Calculated properties

When Cs₂Li₂ThTe₄ (C2/m) is calculated with r2SCAN+rVV10, the 1D u_rms(Cs) at 298 K is 0.151 angstrom, the 1D u_rms(Li) at 298 K is 0.152 angstrom, the 1D u_rms(Th) at 298 K is 0.101 angstrom and the 1D u_rms(Te) at 298 K is 0.120 angstrom.